Computed values

NaCoC4O4 (P-43m) was studied in r²SCAN, where its unit cell volume (Z = 1) equals 210.8 Å³.
Sr3ZnO (Pm-3m) was studied in SevenNet-0 (machine-learned potential), where its volume of the unit cell (5 atoms) equals 138.9 Å³.
Within AM05, tetragonal W2N (P4_2/mnm) is found to have a unit cell volume of 74.11 Å³, a number of formula units Z of 2 and a volume per atom of 12.35 Å³.
trigonal Ti3S2Te4 (P3m1) was studied in r2SCAN+D3(BJ), where its unit-cell volume (9 atoms) equals 220.6 Å³.
Within HSE06, BaNb2O6 (Pmma) is found to have a cell volume V (18 atoms) of 252.0 Å³.
Within MACE-MPA-0 (machine-learned potential), orthorhombic WCo5Pd2 (Fmmm) is found to have a conventional cell volume of 402.8 Å³ and a number of atoms in the cell of 32.
La3Ni2Sn7 (Cmmm) was studied in r²SCAN, where its volume of the conventional unit cell equals 594.7 Å³ and its number of formula units Z equals 2.
orthorhombic ScTi5In2 (Amm2) was studied in r²SCAN, where its unit-cell volume equals 311.0 Å³, its number of formula units Z equals 2 and its volume per atom equals 19.44 Å³.